Calculated properties

According to PET-OMAD-S (machine-learned potential), AlCu₂Ti [#99] has a unit cell volume of 53.65 Å³, a number of formula units Z of 1 and a volume per atom of 13.41 Å³. According to PET-OMAD-S+D3(BJ) (machine-learned potential), GaIn₃SSe₃ [#156] has a unit cell volume of 205.0 Å³ and a number of formula units Z of 1. According to r2SCAN, AlSn [#187] has a unit cell volume (Z = 3) of 132.9 Å³. According to PBEsol, Au₅Sc [#189] has a unit cell volume (Z = 1) of 104.0 Å³ and a volume per atom of 17.34 Å³. According to MACE-MPA-0 (machine-learned potential), Na₂S₄ScY [#10] has a unit cell volume (Z = 1) of 175.1 Å³. At the HSE06 level, Zr2V3Mo2 [R-3m] (remark: doubtful: this method may have relaxed the cell to another structure than the given one) shows a unit cell volume (hexagonal axes) of 338.6 Å³ and a number of atoms in the cell of 21. According to r2SCAN, Mn₂NdSi₂ [#139] has a unit cell volume (Z = 2) of 177.8 Å³ and a volume per atom of 17.78 Å³. According to PBEsol, ordered Y₂P₀.₅As₀.₅Bi [#10] has a unit cell volume of 210.5 Å³ and a number of atoms in the cell of 8. According to PBEsol, MgZnSe2 [R3m] has a unit cell volume (hexagonal axes) of 580.3 Å³ and a number of atoms in the cell of 24. At the BEEF-vdW level, MnP-type PdGe [Pnma] shows a unit cell volume (Z = 4) of 135.8 Å³. According to PBE, Cr₄Si₇Zr₄ [#139] has a unit cell volume of 901.2 Å³ and a number of atoms in the cell of 60. At the PET-OMat-S (machine-learned potential) level, PtAuSn2 [P-3m1] shows a unit cell volume of 88.75 Å³, a number of formula units Z of 1 and a volume per atom of 22.19 Å³.